DFT results

* B2 RhFe in Pm-3m: WC total spin moment per formula unit 4.21 μB
* Al2GeS in I-42d: r2SCAN+rVV10 total magnetic moment per formula unit 0.00 μB
* AgPbSeF in P4/nmm: r2SCAN+rVV10 M_tot per f.u. 0.00 Bohr magnetons
* Cr2CoAl3 in P4/mmm: r2SCAN meta-GGA (remark: not the ground state) magnetic moment 6.37 μB/formula unit
* SmBi2O4Br in P4/mmm: HSEsol (remark: 4f moments left out) magnetic moment per formula unit 0.00 μB
* chalcopyrite MgSiP2 in I-42d: HSE06+D3 total spin moment per formula unit 0.00 μB
* CsCuCrF6 in Imma: r2SCAN+U total magnetic moment 0.00 μB/formula unit
* Na3SbO in P-1: r2SCAN+rVV10 total magnetic moment 0.00 μB/formula unit
* InNbTeO5(TeO3) in Pca21: r2SCAN meta-GGA magnetic moment 0.00 μB/formula unit
* CuZrF6 in P-1: r2SCAN meta-GGA magnetic moment 0.00 μB per formula unit
* hexagonal Rb2GeF6 in P63mc: r2SCAN+rVV10 net moment 0.00 μB/formula unit
* USeTe in Pnma: DFT-LDA (remark: another spin order may be lower) net magnetic moment 2.00 μB per formula unit